formula  space group  functional  ρ × λ (worst axis) [×10⁻¹⁶ Ω m²]
Y4Bi2SbSe  P2/m  r²SCAN+rVV10  30.1